Simulation summary

PBEsol predicts that BaIn2S2Se2 (Cccm) has a cell volume V (28 atoms) of 812.4 Å³ and a volume per atom of 29.01 Å³.

r2SCAN gives monoclinic Li2SmSbSe4 (P2/m) a cell volume V of 190.0 Å³, a number of atoms in the cell of 8 and a volume per atom of 23.75 Å³.

r2SCAN+U gives Cu2FeSc3O7 (R3m) a cell volume V (hexagonal axes, 39 atoms) of 478.9 Å³ and a volume per atom of 12.28 Å³.

PET-MAD-S 1.6 (machine-learned potential) gives monoclinic PbGe3Si14C2 (Pm) a cell volume V of 389.5 Å³, a number of formula units Z of 1 and a volume per atom of 19.48 Å³.

HSE06 predicts that tetragonal Pd2InTi (P4/mmm) has a cell volume V of 66.66 Å³ and a number of atoms in the cell of 4.

r2SCAN gives LuCrO4Cl (C2/m) a cell volume V of 429.8 Å³ and a number of atoms in the cell of 28.

PET-OMat-S (machine-learned potential) gives tetragonal In4Sb2AsP (P-42m) a cell volume V (8 atoms) of 257.2 Å³.

r2SCAN predicts that Sc5N4 (R-3m) has a cell volume V (hexagonal axes, Z = 3) of 349.1 Å³.